Crystal & Space group & Functional & Result \\
\hline
Ga2Cs2As2O7 & Imm2, #44 & r²SCAN & distance to the next valence band 0.28 eV \\
Au3La2Si3 & Pmmn, #59 & r²SCAN & mean Bader basin volume (La) 21.7 Å³; mean Bader basin volume (Au) 23.9 Å³; mean Bader basin volume (Si) 17.7 Å³ \\